Calculated properties

crystal	symmetry	functional	result
Nb₂Ta₄C₅N	Cm, monoclinic	SevenNet-l3i5 (machine-learned potential)	unit cell volume 279.2 Å³; number of atoms in the cell 24
Pb₆STe₅	C2/m, monoclinic	PBEsol	unit cell volume 763.5 Å³; number of atoms in the cell 24
NbRbOI₄	C2, monoclinic	r2SCAN	unit cell volume 509.9 Å³; number of formula units Z 2; volume per atom 36.42 Å³
Ni₃Ti₂	Cmcm, orthorhombic	MACE-MPA-0 (machine-learned potential)	unit cell volume 258.0 Å³; number of atoms in the cell 20; volume per atom 12.90 Å³
MgRb₂Cl₄	I4/mmm, tetragonal	LDA	unit cell volume (14 atoms) 380.2 Å³
MoHf₄	R-3m, rhombohedral	optPBE-vdW	unit cell volume (hexagonal axes, 15 atoms) 312.0 Å³
ThNa₂As₂	P-3m1, trigonal	r2SCAN+SOC	unit cell volume 131.7 Å³; number of atoms in the cell 5; volume per atom 26.35 Å³
Mn2Co3Au3	Pmmm	PBEsol	unit cell volume 107.9 Å³; number of formula units Z 1
BiTlSe₂	R-3m, rhombohedral	r2SCAN	unit cell volume (hexagonal axes) 360.5 Å³; number of formula units Z 3
GdSbO₃	P2₁/m, monoclinic	r2SCAN	unit cell volume (Z = 2) 158.5 Å³; volume per atom 15.85 Å³
1T-CrTe₂	P-3m1, trigonal	rev-vdW-DF2	unit cell volume (Z = 1) 75.54 Å³; volume per atom 25.18 Å³
NaSiB₃O₇	P2₁, monoclinic	r2SCAN+rVV10	unit cell volume 218.2 Å³; number of atoms in the cell 24
InAu₂Zr₂	P4/mbm, tetragonal	BLYP	unit cell volume (10 atoms) 218.9 Å³; volume per atom 21.89 Å³
BaCoC₂O₆	R-3, rhombohedral	r2SCAN	unit cell volume (hexagonal axes) 369.9 Å³; number of formula units Z 3
Sn₂WS₆	P-3m1, trigonal	rVV10	unit cell volume 197.2 Å³; number of atoms in the cell 9
W₃VHf₂	P4/mmm, tetragonal	MACE-MPA-0 (machine-learned potential)	unit cell volume 104.9 Å³; number of atoms in the cell 6